| formula | symmetry | method | remark | result |
|---|---|---|---|---|
| ilmenite-type ZnSiO3 | R-3 | r2SCAN+D3(BJ) | - | cell volume V (hexagonal axes) 266.3 Å³; number of formula units Z 6 |
| NbMo$_2$GeSi$_5$ | Cm, monoclinic | MACE-MPA-0 (machine-learned potential) | - | cell volume V (Z = 2) 254.1 Å³ |
| hexagonal iron telluride | - | r2SCAN-L | doubtful | cell volume V (Z = 2) 76.72 Å³ |
| Sr$_2$Zn$_3$CdGe$_2$Si$_2$ | C2, monoclinic | r2SCAN+SOC | - | cell volume V 409.8 Å³; number of formula units Z 2 |
| Th$_4$ScCoPd$_{14}$ | C2/m, monoclinic | r2SCAN | - | cell volume V 708.4 Å³; number of formula units Z 2 |
| Na$_2$TlInS$_4$ | I$\bar{4}$, tetragonal | r2SCAN | - | cell volume V (Z = 2) 435.2 Å³ |
| Sc3CuIn2Al3 | P-62m | r2SCAN | - | cell volume V (9 atoms) 172.9 Å³; volume per atom 19.21 Å³ |
| YZr2CuGa2 | Cmcm | r2SCAN | - | cell volume V (Z = 4) 483.6 Å³ |